DFT results

(100) A15 V3Ir surface, terminated by V over V2Ir by DFT (r2SCAN) => work function φ 4.06 eV
(11-20) BaPdZnAl surface in R3m, no. 160, 10.9 Å thick layer by DFT (r2SCAN) => work function φ 2.72 eV
V7Al45 in C2/m, (20-1) surface, ending in Al over Al and Al by DFT (r2SCAN) => work function φ 4.33 eV
(0001) ordered Ga0.5Al0.5Sb0.5As0.5 surface in R3m, no. 160, terminated by Ga over As by r²SCAN+rVV10 => work function φ 3.57 eV
(103) Hf2Ag surface in I4/mmm, no. 139, terminated by Hf2Ag over Hf2Ag by DFT (r2SCAN) => work function φ 4.13 eV
(001) Sc3Cu4Ge4 surface in Immm, no. 71, terminated by Sc over 2 Cu by DFT (r2SCAN) => work function φ 3.14 eV
(110) Ho2CdGe2 surface in P4/mbm, no. 127, terminated by Ge over Ho2Ge2 by DFT (r2SCAN) => work function φ 4.38 eV
(100) SrCo2PAs surface in I4mm, no. 107, 7.6 Å thick layer by DFT (r2SCAN) (remark: doubtful) => work function φ 3.87 eV
(11-20) ζ′-Ag2Ga surface, terminated by Ag over 2 Ag by DFT (r2SCAN) => work function φ 4.28 eV
Y2B3C2 in Cmmm, (110) surface, ending in Y over B by DFT (r2SCAN) => work function φ 2.60 eV
(11-20) Ti2TaMo3 surface in P3m1, no. 156, 6.8 Å thick layer by DFT (r2SCAN) => work function φ 4.70 eV
(10-11) LaPd2Ga3 surface in P6/mmm, no. 191, terminated by a half-occupied layer of Pd over Ga by DFT (r2SCAN) => work function φ 4.37 eV